Computed values

r2SCAN meta-GGA predicts that thortveitite-type Sc2Ge2O7 ((100) biaxial strain, ε_∥ = +1.5%, ε_⊥ = 0) has a lowest q = 0 optical phonon frequency ν_opt (minus sign if imaginary) of 53.31 cm-1.
r2SCAN meta-GGA predicts that Cu2SiS2Te (Imm2, no. 44) (at a pressure of 16 GPa) has a lowest q = 0 optical phonon frequency ν_opt (minus sign if imaginary) of 49.69 cm-1.
GGA-PBEsol predicts that Rb2AgAuTe2 (P-6m2) has a lowest q = 0 optical phonon frequency ν_opt (minus sign if imaginary) of 32.24 cm-1.
r2SCAN meta-GGA gives CdHgZn2Se4 (P3m1, no. 156) a lowest q = 0 optical phonon frequency ν_opt (minus sign if imaginary) of 20.54 cm-1, a mean κ_lat (T = 300 K) of 1.744 W/(m K), a phonon thermal conductivity κ_ph in the plane normal to c at 300 K of 2.169 W/(m K) and an average lattice thermal conductivity of the isotopically pure crystal at 300 K of 1.782 W/(m K).
GGA-PBEsol predicts that B7As2Sb5 (R3m) has a lowest q = 0 optical phonon frequency ν_opt (minus sign if imaginary) of 54.27 cm-1.
GGA-PBEsol predicts that SrScZn2Ga2 (P-3m1, no. 164) has a lowest q = 0 optical phonon frequency ν_opt (minus sign if imaginary) of 88.74 cm-1, a ρ_ph(300 K) in the ab plane of 19.63 μΩ·cm, a c-axis electron-phonon resistivity at 300 K of 40.61 μΩ·cm, an electron-phonon coupling constant λ of 0.322 and an electronic MFP λ_e (T = 300 K) of 8.293 nm.
GGA-PBEsol predicts that Cs3At2IBr3Cl3 (Cm, no. 8) (lattice parameters set to Fr3At2IBr3Cl3 values) has a lowest q = 0 optical phonon frequency ν_opt (minus sign if imaginary) of 25.06 cm-1, an average ε_∞ of 3.691 and an orientationally averaged refractive index in the long-wavelength limit of 1.921.
rVV10 predicts that BiSb3Te6 (Pm, no. 6) has a lowest q = 0 optical phonon frequency ν_opt (minus sign if imaginary) of 34.97 cm-1.